Simulation summary

r2SCAN+U predicts that vanadium(III) metaphosphate (Cc) has a bulk-to-shear modulus ratio of 1.28, a longitudinal sound velocity vL of 6.36 km/s, a S-wave velocity VS of 3.94 km/s, an average acoustic velocity of 4.34 km/s, a Debye temperature TD of 558 K and a minimal lattice thermal conductivity (k_min) of 1.5 W/(m K). r2SCAN+U gives AuMnAgO4 (Imma) a bulk-to-shear modulus ratio of 4.26, a longitudinal sound velocity vL of 4.59 km/s, a S-wave velocity VS of 1.94 km/s, an average acoustic velocity of 2.20 km/s, a Debye temperature TD of 281 K and a minimal lattice thermal conductivity (k_min) of 0.87 W/(m K). r²SCAN predicts that Sn2Ag3La2 (C2/m) (remark: metallic, and in good metals electrons carry most of the heat) has a bulk-to-shear modulus ratio of 2.94, a longitudinal sound velocity vL of 3.52 km/s, a S-wave velocity VS of 1.70 km/s, an average acoustic velocity of 1.91 km/s, a Debye temperature TD of 194 K and a minimal lattice thermal conductivity (k_min) of 0.45 W/(m K). r2SCAN+rVV10 gives CuAsO4 (C2/m) a bulk-to-shear modulus ratio of 1.32, a longitudinal sound velocity vL of 4.68 km/s, a S-wave velocity VS of 2.87 km/s, an average acoustic velocity of 3.17 km/s, a Debye temperature TD of 416 K and a minimal lattice thermal conductivity (k_min) of 1.1 W/(m K). r²SCAN gives ScSrS2 (R-3m) (remark: metallic, and in good metals electrons carry most of the heat) a bulk-to-shear modulus ratio of 1.50, a longitudinal sound velocity vL of 6.18 km/s, a S-wave velocity VS of 3.67 km/s, an average acoustic velocity of 4.07 km/s, a Debye temperature TD of 434 K and a minimal lattice thermal conductivity (k_min) of 0.96 W/(m K). r²SCAN gives LaCaBaSbO6 (P-1) a bulk-to-shear modulus ratio of 2.73, a longitudinal sound velocity vL of 5.73 km/s, a S-wave velocity VS of 2.84 km/s, an average acoustic velocity of 3.19 km/s, a Debye temperature TD of 383 K and a minimal lattice thermal conductivity (k_min) of 1.0 W/(m K). r²SCAN predicts that Ba2LaB18 (P4/mmm) (remark: metallic, and in good metals electrons carry most of the heat) has a bulk-to-shear modulus ratio of 1.14, a longitudinal sound velocity vL of 8.85 km/s, a S-wave velocity VS of 5.63 km/s, an average acoustic velocity of 6.19 km/s, a Debye temperature TD of 835 K and a minimal lattice thermal conductivity (k_min) of 2.3 W/(m K). r²SCAN gives LaSb5O12 (R-3m) a bulk-to-shear modulus ratio of 1.55, a longitudinal sound velocity vL of 5.38 km/s, a S-wave velocity VS of 3.17 km/s, an average acoustic velocity of 3.52 km/s, a Debye temperature TD of 432 K and a minimal lattice thermal conductivity (k_min) of 1.1 W/(m K). r²SCAN predicts that BeSO4 (I-4) has a bulk-to-shear modulus ratio of 0.99, a longitudinal sound velocity vL of 5.86 km/s, a S-wave velocity VS of 3.84 km/s, an average acoustic velocity of 4.21 km/s, a Debye temperature TD of 553 K and a minimal lattice thermal conductivity (k_min) of 1.5 W/(m K). r2SCAN+rVV10 gives ordered W0.5Mo0.5S2 (P-3m1) a bulk-to-shear modulus ratio of 1.43, a longitudinal sound velocity vL of 4.28 km/s, a S-wave velocity VS of 2.57 km/s, an average acoustic velocity of 2.85 km/s, a Debye temperature TD of 323 K and a minimal lattice thermal conductivity (k_min) of 0.76 W/(m K). r2SCAN+rVV10 predicts that Y5As4Te (C2/m) (remark: metallic, and in good metals electrons carry most of the heat) has a bulk-to-shear modulus ratio of 1.46, a longitudinal sound velocity vL of 5.19 km/s, a S-wave velocity VS of 3.11 km/s, an average acoustic velocity of 3.44 km/s, a Debye temperature TD of 349 K and a minimal lattice thermal conductivity (k_min) of 0.74 W/(m K). r²SCAN gives Sn3Pd4Y (Pm) (remark: metallic, and in good metals electrons carry most of the heat) a bulk-to-shear modulus ratio of 3.72, a longitudinal sound velocity vL of 4.06 km/s, a S-wave velocity VS of 1.81 km/s, an average acoustic velocity of 2.04 km/s, a Debye temperature TD of 226 K and a minimal lattice thermal conductivity (k_min) of 0.59 W/(m K). r²SCAN gives Al2Ti5 (C2/m) (remark: metallic, and in good metals electrons carry most of the heat) a bulk-to-shear modulus ratio of 1.78, a longitudinal sound velocity vL of 6.84 km/s, a S-wave velocity VS of 3.88 km/s, an average acoustic velocity of 4.31 km/s, a Debye temperature TD of 502 K and a minimal lattice thermal conductivity (k_min) of 1.2 W/(m K). r²SCAN predicts that HfFe6Ge4Si2 (P6/mmm) (remark: metallic, and in good metals electrons carry most of the heat) has a bulk-to-shear modulus ratio of 1.58, a longitudinal sound velocity vL of 5.86 km/s, a S-wave velocity VS of 3.43 km/s, an average acoustic velocity of 3.81 km/s, a Debye temperature TD of 478 K and a minimal lattice thermal conductivity (k_min) of 1.3 W/(m K). r2SCAN+rVV10 predicts that Pt3CoO8 (R-3m) has a bulk-to-shear modulus ratio of 1.74, a longitudinal sound velocity vL of 4.13 km/s, a S-wave velocity VS of 2.35 km/s, an average acoustic velocity of 2.62 km/s, a Debye temperature TD of 347 K and a minimal lattice thermal conductivity (k_min) of 0.97 W/(m K). r²SCAN gives Ga8In2Cu (P4/mmm) (remark: metallic, and in good metals electrons carry most of the heat) a bulk-to-shear modulus ratio of 4.83, a longitudinal sound velocity vL of 3.17 km/s, a S-wave velocity VS of 1.28 km/s, an average acoustic velocity of 1.44 km/s, a Debye temperature TD of 160 K and a minimal lattice thermal conductivity (k_min) of 0.44 W/(m K).